r2SCAN+rVV10 gives triclinic C13H10N4O4 (No. 2) an average Bader volume of C of 9.9 Å3, an average Bader volume of H of 5.3 Å3, an average Bader volume of O of 16.7 Å3 and an average Bader volume of N of 10.6 Å3. r²SCAN gives tetragonal Ag1 Ga1 O4 Si1 (No. 82) a formation energy per atom of -2.1 eV atom⁻¹. r²SCAN gives Y3Ag3SbS8 (R-3m) a D(EF) of 0.16 per eV per atom. PBEsol gives a (010) slab of monoclinic Ge1 Si5 (No. 13) (10.9 Å film, hydrogen-capped) (remark: doubtful: the cell's symmetry or starting geometry may have kept it from a lower structure) a surface energy γ relative to the bulk crystal and gas-phase H2 of 0.537 J/m2.